| Crystal | Space group | Theory | Result | experimental value |
|---|---|---|---|---|
| Cs₂TeBr₆ | P-3m1, trigonal | r²SCAN | density 4.26 g/cm³; energy above competing phases 27 meV/atom; cohesive energy 2.51 eV/atom | - |
| ordered Hf₀.₅Ti₀.₅B₂ | P6/mmm, hexagonal | r²SCAN | density 8.11 g/cm³; energy above competing phases 12 meV/atom; cohesive energy 7.05 eV/atom; states at Fermi level 0.11 per eV per atom | - |
| HfNbTe | P4/nmm, tetragonal | PBE | density 9.08 g/cm³; energy above competing phases -2 meV/atom; cohesive energy 5.73 eV/atom; states at Fermi level 0.75 per eV per atom | - |
| Li₁₀Hf₂MoN₈ | P2₁/m, monoclinic | r²SCAN | density 5.07 g/cm³; cohesive energy 4.51 eV/atom | - |
| (C₂H₁₀N₂)(Br₂)Br₂ | C2/c, monoclinic | r²SCAN+rVV10 | density 2.75 g/cm³; energy above competing phases 81 meV/atom; cohesive energy 3.39 eV/atom | - |
| Re₃BC | P-3m1, trigonal | r²SCAN | density 17.40 g/cm³; energy above competing phases -4 meV/atom; cohesive energy 7.49 eV/atom; states at Fermi level 0.23 per eV per atom | - |
| montroseite VO(OH) | - | r²SCAN | density 3.99 g/cm³; energy above competing phases -12 meV/atom; cohesive energy 5.24 eV/atom; states at Fermi level 0.07 per eV per atom | density 4 g/cm³ (montroseite) |
| PuSBr | Pmmn, orthorhombic | r²SCAN+rVV10 | density 6.56 g/cm³; energy above competing phases 51 meV/atom; cohesive energy 4.76 eV/atom | - |
| Cs₄Au₇Sn₂ | R-3m, rhombohedral | r²SCAN | density 8.69 g/cm³; energy above competing phases -45 meV/atom; cohesive energy 2.98 eV/atom; states at Fermi level 0.24 per eV per atom | - |
| Pb₄CuO₄Br | C2/m, monoclinic | r²SCAN+rVV10 | density 8.21 g/cm³; energy above competing phases 72 meV/atom; cohesive energy 4.03 eV/atom | - |
| MgP | F-43m | r²SCAN | density 1.81 g/cm³ | - |
| Y₂B₃C₂ | Cmmm, orthorhombic | r²SCAN | density 4.59 g/cm³; energy above competing phases 3 meV/atom; cohesive energy 6.61 eV/atom; states at Fermi level 0.295 per eV per atom | - |
| BaPd2 | P6/mmm | PBE | density 7.29 g/cm³; energy above competing phases 129 meV/atom; cohesive energy 3.58 eV/atom; states at Fermi level 0.18 per eV per atom | - |
| LiAgSO₄ | I-4, tetragonal | r²SCAN+rVV10 | density 4.12 g/cm³; energy above competing phases 23 meV/atom; cohesive energy 4.27 eV/atom | - |
| Gd2NH3 | P-3m1 | r²SCAN | density 8.42 g/cm³; energy above competing phases -8 meV/atom; cohesive energy 4.36 eV/atom; states at Fermi level 0.02 per eV per atom | - |
| RbCuFe2O4 | P21 | r²SCAN | density 4.26 g/cm³; energy above competing phases 52 meV/atom; cohesive energy 4.63 eV/atom | - |
| Na₂BaAgH₅ | I4/mcm, tetragonal | r²SCAN | density 3.74 g/cm³; cohesive energy 2.42 eV/atom | - |
| Eu₂HfO₄ | I4/mmm, tetragonal | r²SCAN+rVV10 | density 8.74 g/cm³; energy above competing phases 66 meV/atom; cohesive energy 6.73 eV/atom | - |
| delafossite CuGaO₂ | R-3m, rhombohedral | r²SCAN+rVV10 | density 6.36 g/cm³; energy above competing phases -13 meV/atom; cohesive energy 4.77 eV/atom | density 6.034 g/cm³ (X-ray) |
| Fe₅TiS₈ | R-3m, rhombohedral | r²SCAN | density 3.93 g/cm³; energy above competing phases 25 meV/atom; cohesive energy 4.41 eV/atom; states at Fermi level 0.70 per eV per atom | - |
| WAl2 | I4/mmm | r²SCAN | density 8.68 g/cm³; energy above competing phases 230 meV/atom; cohesive energy 5.01 eV/atom; states at Fermi level 0.78 per eV per atom | - |
| NpNi2Si2 | I4/mmm | PBE | density 9.11 g/cm³; energy above competing phases -55 meV/atom; cohesive energy 5.33 eV/atom; states at Fermi level 1.33 per eV per atom | - |
| VIr2 | Pnma | r²SCAN | density 17.51 g/cm³; energy above competing phases 80 meV/atom; cohesive energy 6.80 eV/atom; states at Fermi level 0.88 per eV per atom | - |
| GdSbO₂Br₂ | P4mm, tetragonal | r²SCAN+rVV10 | density 6.65 g/cm³; energy above competing phases 24 meV/atom; cohesive energy 4.79 eV/atom | - |